First-principles data

When rhombohedral Pb₂TeS (No. 166) is calculated with DFT-PBE, the heat of formation is -0.5 eV/atom.
As measured, TiO2 (phase not stated) has a formation enthalpy of -918 kJ/mol (298 K). We ran r²SCANh on TiO2(B) (C2/m) and found that its heat of formation is -3.3 eV/atom.
We ran DFT (r2SCAN) on cubic Na₂TlAs (No. 225) and found that its heat of formation is -0.4 eV/atom.
When tetragonal Mg₅N₂TeBr₂ (No. 139) is calculated with r²SCAN+rVV10, the heat of formation is -1.1 eV/atom.
When L12 LaPd3 (Pm-3m) is calculated with DFT-PBEsol, the heat of formation is -0.8 eV/atom.
We ran PET-MAD-S 1.6 (machine-learned potential) on hexagonal LaCuSi (No. 194) and found that its heat of formation is -0.7 eV/atom.
When Cu2As (P4/nmm) is calculated with DFT-PBEsol, the heat of formation is 0.0 eV/atom.
When ZrTiCl8 (P2) (1 + 1 superlattice) is calculated with MACE-MPA-0+D3(BJ) (machine-learned potential), the heat of formation is -1.9 eV/atom.
We ran DFT-PBE on Ta4B3C (Cmcm) and found that its heat of formation is -0.7 eV/atom.
When trigonal TaWSi (No. 156) is calculated with vdW-DF-cx, the heat of formation is 0.2 eV/atom.
We ran DFT (r2SCAN) on CeCo12B6 (R-3m) and found that its heat of formation is -0.3 eV/atom.
We ran DFT (r2SCAN) on TlZrS2 (P63/mmc) and found that its heat of formation is -1.3 eV/atom.
We ran DFT (r2SCAN) on rhombohedral HfTaC (No. 160) and found that its heat of formation is -0.7 eV/atom.
We ran DFT (r2SCAN) on ThAu2N (Cmcm) and found that its heat of formation is -1.1 eV/atom.
We ran DFT (r2SCAN) on L12 Pt3Pb (Pm-3m) and found that its heat of formation is -0.1 eV/atom.
In experiments on B2O3 (P3121), the formation enthalpy is -1272.8 kJ/mol (hexagonal, 298 K). We ran r²SCAN+rVV10 on alpha-B₂O₃ and found that its heat of formation is -2.6 eV/atom.
When trigonal Co₄Al₂O₉ (No. 165) is calculated with r²SCAN+U, the heat of formation is -1.9 eV/atom.
When trigonal LiMnTe₂ (No. 156) is calculated with DFT (r2SCAN), the heat of formation is -0.6 eV/atom.
We ran DFT (r2SCAN) on TaTiMoP3 (P3m1) and found that its heat of formation is -1.0 eV/atom.
We ran DFT-PBEsol on rhombohedral NaTlO₂ (No. 166) and found that its heat of formation is -1.1 eV/atom.
We ran DFT (r2SCAN) on monoclinic ZrIrH₇ (No. 12) and found that its heat of formation is -0.3 eV/atom.
When triclinic Cs₂C₇N₁₀ (No. 1) is calculated with DFT (r2SCAN), the heat of formation is -0.1 eV/atom.
We ran DFT (r2SCAN) on Cs2GeP2O7 (Pba2) and found that its heat of formation is -2.2 eV/atom.
When orthorhombic TiAlSi (No. 63) is calculated with DFT (r2SCAN), the heat of formation is -0.5 eV/atom.